First-principles data

Crystal & Symmetry & Functional & Result \\
\hline
Mo1 O3 & P$\bar{6}$2m, no. 189 & r2SCAN+U & volume of the conventional unit cell (Z = 3) 538.9 Å³ \\
Ca4Co3Ir3Pb2 & R-3m & SevenNet-0 (machine-learned potential) & unit cell volume (hexagonal axes) 693.7 Å³; number of formula units Z 3; volume per atom 19.27 Å³ \\
O3 Pb1 Sn1 & Amm2, no. 38 & AM05 & unit-cell volume (Z = 2) 142.5 Å³ \\
Am1 Na5 O6 & C2/m, no. 12 & r2SCAN meta-GGA & unit cell volume 302.6 Å³; number of atoms in the cell 24 \\
Al1 Ca1 Pd3 Zn1 & P2/m, no. 10 & r2SCAN+rVV10 & unit-cell volume (Z = 1) 103.8 Å³ \\
Cd3 O4 Sr1 & Pm$\bar{3}$m, no. 221 & PET-MAD-S 1.6 (machine-learned potential) & unit cell volume (8 atoms) 112.1 Å³ \\
Cs2 F1 I1 & P4/mmm, no. 123 & PET-OMAD-S (machine-learned potential) & unit-cell volume (4 atoms) 181.9 Å³; volume per atom 45.48 Å³ \\
At4 Ge1 O12 & P$\bar{1}$, no. 2 & r2SCAN meta-GGA & cell volume (17 atoms) 247.5 Å³; volume per atom 14.56 Å³ \\
Hf4AlGeB2 & Amm2 & PET-OMat-S (machine-learned potential) & cell volume 280.7 Å³; number of formula units Z 2 \\
trigonal SbI$_3$ & - & rev-vdW-DF2 & volume of the unit cell (hexagonal axes) 983.5 Å³; number of atoms in the cell 24 \\
Ga1 Ge6 Li1 Te2 & P3m1, no. 156 & r2SCAN meta-GGA & volume of the unit cell (Z = 1) 252.7 Å³ \\
Ca3Mn4Si4 & I-43m & GGA-PBE & unit cell volume 398.2 Å³; number of atoms in the cell 22 \\
CuAu-ordered Ga$_2$AsP & - & PET-MAD-S 1.6 (machine-learned potential) & cell volume V 86.01 Å³; number of formula units Z 1; volume per atom 21.50 Å³ \\
Mg3TeSe2 & Cc & HSE06 hybrid DFT & unit-cell volume 686.2 Å³; number of atoms in the cell 24 \\
ordered LaTa$_{0.5}$Nb$_{0.5}$O$_4$ & Cm, no. 8 & SevenNet-0 (machine-learned potential) & unit cell volume 339.1 Å³; number of atoms in the cell 24 \\
As2 Au1 La1 & P2$_1$/m, no. 11 & r2SCAN meta-GGA & unit cell volume 182.0 Å³; number of formula units Z 2 \\
Cd1 Mg26 Se27 & Fm$\bar{3}$m, no. 225 & B3LYP & volume of the conventional unit cell (Z = 4) 4586 Å³ \\
Cd3 Ir2 Sc3 & P$\bar{6}$2m, no. 189 & MS-B86bl & unit cell volume 156.8 Å³; number of atoms in the cell 8; volume per atom 19.60 Å³ \\
Pt3InN & Pm-3m & r2SCAN meta-GGA & cell volume (5 atoms) 75.65 Å³ \\
CaRhZn2 & Cmcm & PET-OMat-S (machine-learned potential) & volume of the conventional unit cell 308.6 Å³; number of formula units Z 4 \\
GaInN2 & R-3m & GGA-PBEsol & unit cell volume (hexagonal axes) 131.8 Å³; number of formula units Z 3 \\
Pb1 S5 Sr4 & I4/mmm, no. 139 & r2SCAN meta-GGA & unit-cell volume 548.2 Å³; number of atoms in the cell 20 \\
Ni1 Pt1 Zn1 Zr1 & Imm2, no. 44 & r2SCAN+rVV10 & unit cell volume (Z = 2) 121.3 Å³ \\
Al2 As2 Bi1 In1 & P3m1, no. 156 & PBEsol+D3(BJ) & unit cell volume (Z = 1) 159.6 Å³; volume per atom 26.60 Å³ \\
C1 Ge1 Pb6 & Cmm2, no. 35 & PET-MAD-S 1.6 (machine-learned potential) & cell volume V (Z = 2) 566.7 Å³ \\
Al1 Ga2 N3 & Imm2, no. 44 & MACE-MPA-0 (machine-learned potential) & unit cell volume (Z = 2) 135.9 Å³; volume per atom 11.33 Å³ \\
CuAl3 & P21/m & DFT-LDA & unit cell volume 115.1 Å³; number of formula units Z 2 \\
Co1 Se2 Ti3 Zr3 & P$\bar{6}$2m, no. 189 & vdW-DF3-opt1 & cell volume 151.7 Å³; number of formula units Z 1; volume per atom 16.85 Å³ \\
Mg2 Pd1 & P$\bar{3}$m1, no. 164 & GGA-PBEsol & cell volume V 103.0 Å³; number of atoms in the cell 6; volume per atom 17.16 Å³ \\
Ca1 Mg5 N6 O2 Ta2 & P1, no. 1 & r2SCAN meta-GGA & cell volume (Z = 2) 342.1 Å³ \\
Sb1 Se1 & P$\bar{3}$m1, no. 164 & DFT-LDA & unit cell volume (Z = 6) 313.2 Å³ \\
Ba2 O6 Sn1 Zr1 & Fm$\bar{3}$m, no. 225 & r2SCAN meta-GGA & cell volume V 578.4 Å³; number of atoms in the cell 40; volume per atom 14.46 Å³ \\